1. CsMgI3 (space group P63/mmc): r²SCAN+rVV10 electron effective mass for density of states calculations 0.83 m0, Nc at 300 K 1.9e+19 per cm³, gap to the next-higher conduction band 0.46 eV, hole eff. mass 1.0 m0, DOS effective mass m*_DOS (holes) 0.99 m0, VB effective density of states at 300 K 2.5e+19 per cm³